Calculated properties

ordered HfGa0.5Al1.5 (R-3m) / WC / average DOS within approximately ±0.2 eV of the Fermi level 0.350 states/eV per atom
Co2 Cu1 Y2 (Immm), lattice fixed to that of Y2Ir2Cu / PBEsol / average DOS within approximately ±0.2 eV of the Fermi level 0.910 states/eV per atom / spin polarization P close to the Fermi level -23.30 % / highest spin moment of any atom 0.329 μ_B
Ag3 Sr1 (R-3m) / PBEsol / average DOS within approximately ±0.2 eV of the Fermi level 0.357 states/eV per atom / average electron speed at the Fermi level 8.486 10⁵ m/s
YbNi2B2C (ytterbium nickel borocarbide) (I4/mmm) / LDA / average DOS within approximately ±0.2 eV of the Fermi level 0.220 states/eV per atom
B2 In1 N1 Sb2 (P3m1), lattice fixed to that of GaB2NSb2 / LDA+SOC / average DOS within approximately ±0.2 eV of the Fermi level 0.069 states/eV per atom
Ga4 La1 Ti2 (I4/mmm), (1 0 0)-oriented surface, 10.3 Å thick / HISS / average DOS within approximately ±0.2 eV of the Fermi level 0.679 states/eV per atom
NiAu3 (P4/mmm), -4.5% biaxial strain in the (001) plane, other dimensions held / r2SCAN / average DOS within approximately ±0.2 eV of the Fermi level 0.464 states/eV per atom / average electron speed at the Fermi level 6.407 10⁵ m/s / energy relative to the unstrained structure 78.93 meV atom⁻¹ / mean biaxial stress (tension positive) -20.22 GPa
Au4 Cd3 Zr2 (C2/m) / HSE06 / average DOS within approximately ±0.2 eV of the Fermi level 0.341 states/eV per atom
SrSbAs (P3m1), on the lattice of BaSbAs / r²SCAN+D3(BJ) / average DOS within approximately ±0.2 eV of the Fermi level 0.249 states/eV per atom
Cl1 P1 Ta1 (Cm), biaxially strained by -1% in the (001) plane / LDA / average DOS within approximately ±0.2 eV of the Fermi level 0.337 states/eV per atom
Au2 Fe1 Ga1 (Fm-3m) / LDA (remark: not the ground state) / average DOS within approximately ±0.2 eV of the Fermi level 1.213 states/eV per atom / average electron speed at the Fermi level 2.595 10⁵ m/s / spin polarization P close to the Fermi level -75.41 % / highest spin moment of any atom 2.684 μ_B / magnetocrystalline anisotropy energy (positive for an easy axis) 0.000 meV atom⁻¹ / magnetocrystalline anisotropy energy density (positive for an easy axis) 0.000 MJ/m³
Co3 Mo5 Ni2 (Cm), pressurized to 10 GPa / r²SCAN+rVV10 / average DOS within approximately ±0.2 eV of the Fermi level 1.039 states/eV per atom
Cu1 Sn2 (Fm-3m), (3 1 1)-oriented surface, 9.6 Å thick / HSE06 / average DOS within approximately ±0.2 eV of the Fermi level 0.372 states/eV per atom
ScIrTiSi2 (C2/m) / LDA / average DOS within approximately ±0.2 eV of the Fermi level 0.502 states/eV per atom
ReB2-type ruthenium diboride (P6_3/mmc), (10-10)-oriented surface, 5.0 Å thick / r²SCAN+rVV10 (remark: doubtful) / average DOS within approximately ±0.2 eV of the Fermi level 0.299 states/eV per atom
Al4 Fe1 Ni3 (P4/mmm), biaxially strained by +1.2% in the (100) plane / SCAN+rVV10 / average DOS within approximately ±0.2 eV of the Fermi level 0.558 states/eV per atom / energy relative to the unstrained structure 2.879 meV atom⁻¹ / mean biaxial stress (tension positive) 3.393 GPa
Cu1 Sc1 Ti1 (P4/nmm) / BEEF-vdW / average DOS within approximately ±0.2 eV of the Fermi level 1.251 states/eV per atom
CrSi2-type tantalum digermanide, pressurized to 10 GPa / HSE12s / average DOS within approximately ±0.2 eV of the Fermi level 0.307 states/eV per atom
Pd (palladium) / r2SCAN / average DOS within approximately ±0.2 eV of the Fermi level 2.167 states/eV per atom / average electron speed at the Fermi level 2.941 10⁵ m/s / VRH shear modulus G 42.34 GPa / VRH-averaged elastic modulus E 118.1 GPa / second-order elastic constant C11 217.5 GPa / second-order elastic constant C12 171.6 GPa [experimental value: shear modulus 46.15 GPa (cubic, 298 K), Young's modulus 112 GPa (fcc, 298 K), C11 224 GPa (single crystal, 298 K), C12 176 GPa (cubic, single crystal)]
Mo1 Nb9 (P4/mmm) / MS2 / average DOS within approximately ±0.2 eV of the Fermi level 1.386 states/eV per atom
Ti5CrN6 (C2/m), (010) surface, 8.9 Å film / r2SCAN (remark: not the ground state) / average DOS within approximately ±0.2 eV of the Fermi level 0.349 states/eV per atom / spin polarization P close to the Fermi level 0.85 % / highest spin moment of any atom 2.226 μ_B
BaYZn4 (Immm) / PBEsol / average DOS within approximately ±0.2 eV of the Fermi level 0.822 states/eV per atom
Ni3 S4 Zn1 (P-43m) / optB88-vdW+SOC / average DOS within approximately ±0.2 eV of the Fermi level 0.869 states/eV per atom
Co2Pt2Ni3 (R-3m) / r2SCAN / average DOS within approximately ±0.2 eV of the Fermi level 1.067 states/eV per atom / spin polarization P close to the Fermi level -72.28 % / highest spin moment of any atom 2.067 μ_B